Q: What does DFT (r2SCAN) give for Ba3Pt3Zn (#12)?
A: The average QTAIM atomic volume of Ba is 26.9 Å^3, the average QTAIM atomic volume of Pt is 31.3 Å^3 and the average QTAIM atomic volume of Zn is 16.2 Å^3.

Task: estimate the DFT (r2SCAN) result for TlCuZrSe3 (#63).
Answer: rms displacement of Tl along the a axis at 298 K 0.150 Å, rms vibrational amplitude of Tl in the b direction at 298 K 0.164 Å, Tl c-axis RMS displacement at 298 K 0.215 Å, rms displacement of Cu along the a axis at 298 K 0.132 Å, rms vibrational amplitude of Cu in the b direction at 298 K 0.133 Å and Cu c-axis RMS displacement at 298 K 0.115 Å

Task: estimate the r2SCAN+rVV10 result for Na3In2P3 (#36).
Answer: V/N 22.6 Å3/atom

Task: estimate the DFT (r2SCAN) result for the (110) facet of MgTiZn2 (#225) (11.1 Å thick).
Answer: surface energy γ 1.31 J/m²